DFT results

compound & space group & theory & result \\
\hline
cesium tungsten bromide CsWBr$_{6}$ & R3m, No. 160 & DFT-HSE06 & largest unsigned sphere-projected magnetic moment among tungsten sites 0.68 Bohr magnetons \\
KFe(SeO$_{4}$)$_{2}$ & R$\bar{3}$, No. 148 & DFT-HSE06 & largest unsigned sphere-projected magnetic moment among iron sites 4.10 Bohr magnetons \\
Rb2CaMnF6 & Fm-3m & DFT-HSE06 & largest unsigned sphere-projected magnetic moment among manganese sites 4.28 Bohr magnetons \\
strontium nickel oxide SrNi$_{2}$O$_{4}$ & P2$_{1}$/m, No. 11 & DFT-HSE06 & largest unsigned sphere-projected magnetic moment among nickel sites 0.88 Bohr magnetons \\